{"compound": "CaLa2Ni9", "space_group": "R3m, rhombohedral", "method": "DFT (r2SCAN)", "average partial charge on calcium by Bader partitioning [e]": 1.25, "average partial charge on lanthanum by Bader partitioning [e]": 1.29, "average partial charge on nickel by Bader partitioning [e]": -0.43}
{"compound": "Sc6RhAl3", "space_group": "P2_1/m, monoclinic", "method": "DFT (r2SCAN)", "average partial charge on scandium by Bader partitioning [e]": 1.27, "average partial charge on rhodium by Bader partitioning [e]": -2.60, "average partial charge on aluminum by Bader partitioning [e]": -1.67}
{"compound": "TiWB4", "space_group": "Immm, orthorhombic", "method": "DFT (r2SCAN)", "average partial charge on titanium by Bader partitioning [e]": 1.52, "average partial charge on tungsten by Bader partitioning [e]": 1.11, "average partial charge on boron by Bader partitioning [e]": -0.66}
{"compound": "BaSrNiWO6", "space_group": "F-43m, cubic", "method": "r²SCAN+U", "average partial charge on barium by Bader partitioning [e]": 1.59, "average partial charge on strontium by Bader partitioning [e]": 1.66, "average partial charge on nickel by Bader partitioning [e]": 1.38, "average partial charge on tungsten by Bader partitioning [e]": 3.15, "average partial charge on oxygen by Bader partitioning [e]": -1.30}
{"compound": "SrLaMgIn", "space_group": "P4mm, tetragonal", "method": "DFT (r2SCAN)", "average partial charge on strontium by Bader partitioning [e]": 1.22, "average partial charge on lanthanum by Bader partitioning [e]": 0.99, "average partial charge on magnesium by Bader partitioning [e]": -0.72, "average partial charge on indium by Bader partitioning [e]": -1.49}
{"compound": "AgMnSbCl6", "space_group": "P-31c, trigonal", "method": "r²SCAN+U+rVV10", "average partial charge on silver by Bader partitioning [e]": 0.67, "average partial charge on manganese by Bader partitioning [e]": 1.45, "average partial charge on antimony by Bader partitioning [e]": 1.69, "average partial charge on chlorine by Bader partitioning [e]": -0.64}
{"compound": "Ca4Pd", "space_group": "Ibam, orthorhombic", "method": "DFT (r2SCAN)", "average partial charge on palladium by Bader partitioning [e]": -2.94}
{"compound": "Sr3Sc2Si3O12", "space_group": "Ia-3d, cubic", "method": "DFT (r2SCAN)", "average partial charge on strontium by Bader partitioning [e]": 1.62, "average partial charge on scandium by Bader partitioning [e]": 2.15, "average partial charge on silicon by Bader partitioning [e]": 3.30, "average partial charge on oxygen by Bader partitioning [e]": -1.59}
{"compound": "LiCeBi2", "space_group": "P4/nmm", "method": "r²SCAN+rVV10", "average partial charge on lithium by Bader partitioning [e]": 0.85, "average partial charge on cerium by Bader partitioning [e]": 1.45, "average partial charge on bismuth by Bader partitioning [e]": -1.15}
{"compound": "C14H12N4", "space_group": "P-1, triclinic", "method": "r²SCAN+rVV10", "average partial charge on carbon by Bader partitioning [e]": 0.26, "average partial charge on hydrogen by Bader partitioning [e]": 0.14, "average partial charge on nitrogen by Bader partitioning [e]": -1.33}
{"compound": "Rb7NaZn2O6", "space_group": "P-1, triclinic", "method": "DFT (r2SCAN)", "average partial charge on rubidium by Bader partitioning [e]": 0.79, "average partial charge on sodium by Bader partitioning [e]": 0.85, "average partial charge on zinc by Bader partitioning [e]": 1.03, "average partial charge on oxygen by Bader partitioning [e]": -1.41}
{"compound": "VRhPdCu", "space_group": "P4mm, tetragonal", "method": "DFT (r2SCAN)", "average partial charge on vanadium by Bader partitioning [e]": 1.26, "average partial charge on rhodium by Bader partitioning [e]": -0.72, "average partial charge on palladium by Bader partitioning [e]": -0.62, "average partial charge on copper by Bader partitioning [e]": 0.09}
{"compound": "CrGeSbO6", "space_group": "P4_2nm, tetragonal", "method": "r²SCAN+U", "average partial charge on chromium by Bader partitioning [e]": 1.94, "average partial charge on germanium by Bader partitioning [e]": 2.58, "average partial charge on antimony by Bader partitioning [e]": 3.11, "average partial charge on oxygen by Bader partitioning [e]": -1.27}
{"compound": "Ag3WCl8", "space_group": "C222, orthorhombic", "method": "r²SCAN+U+rVV10", "average partial charge on silver by Bader partitioning [e]": 0.60, "average partial charge on tungsten by Bader partitioning [e]": 2.35, "average partial charge on chlorine by Bader partitioning [e]": -0.52}
{"compound": "SrTa2Nb2O6", "space_group": "P4/mmm", "method": "DFT (r2SCAN)", "average partial charge on strontium by Bader partitioning [e]": 1.67, "average partial charge on tantalum by Bader partitioning [e]": 2.02, "average partial charge on niobium by Bader partitioning [e]": 1.18, "average partial charge on oxygen by Bader partitioning [e]": -1.35}
{"compound": "RaHfF6", "space_group": "R-3m", "method": "DFT (r2SCAN)", "average partial charge on radium by Bader partitioning [e]": 1.82, "average partial charge on hafnium by Bader partitioning [e]": 2.90, "average partial charge on fluorine by Bader partitioning [e]": -0.79}
{"compound": "LaZnSb", "space_group": "P3m1, trigonal", "method": "r²SCAN+rVV10", "average partial charge on lanthanum by Bader partitioning [e]": 1.43, "average partial charge on zinc by Bader partitioning [e]": -0.34, "average partial charge on antimony by Bader partitioning [e]": -1.09}
{"compound": "Na2ZrTe2Se", "space_group": "C2/m, monoclinic", "method": "r²SCAN+rVV10", "average partial charge on sodium by Bader partitioning [e]": 0.85, "average partial charge on zirconium by Bader partitioning [e]": 1.95, "average partial charge on tellurium by Bader partitioning [e]": -1.19, "average partial charge on selenium by Bader partitioning [e]": -1.27}
{"compound": "Mg2MnRhAs2", "space_group": "Ibam, orthorhombic", "method": "DFT (r2SCAN)", "average partial charge on magnesium by Bader partitioning [e]": 1.62, "average partial charge on manganese by Bader partitioning [e]": 0.58, "average partial charge on rhodium by Bader partitioning [e]": -0.85, "average partial charge on arsenic by Bader partitioning [e]": -1.48}
{"compound": "Cu5Zn2Ge", "space_group": "I4/mmm, tetragonal", "method": "DFT (r2SCAN)", "average partial charge on copper by Bader partitioning [e]": -0.04, "average partial charge on zinc by Bader partitioning [e]": 0.17, "average partial charge on germanium by Bader partitioning [e]": -0.12}
{"compound": "Y3IrAg", "space_group": "Fmmm, orthorhombic", "method": "DFT (r2SCAN)", "average partial charge on yttrium by Bader partitioning [e]": 1.46, "average partial charge on iridium by Bader partitioning [e]": -2.65, "average partial charge on silver by Bader partitioning [e]": -1.72}
{"compound": "Hf2CrPd9", "space_group": "P4/mmm", "method": "DFT (r2SCAN)", "average partial charge on hafnium by Bader partitioning [e]": 1.85, "average partial charge on chromium by Bader partitioning [e]": 0.96, "average partial charge on palladium by Bader partitioning [e]": -0.52}
{"compound": "Pd3V4Te16", "space_group": "C2/m", "method": "r²SCAN+rVV10", "average partial charge on palladium by Bader partitioning [e]": -0.22, "average partial charge on vanadium by Bader partitioning [e]": 1.14, "average partial charge on tellurium by Bader partitioning [e]": -0.24}
{"compound": "Zr4IrAu", "space_group": "P4/mmm, tetragonal", "method": "DFT (r2SCAN)", "average partial charge on zirconium by Bader partitioning [e]": 0.86, "average partial charge on iridium by Bader partitioning [e]": -1.96, "average partial charge on gold by Bader partitioning [e]": -1.49}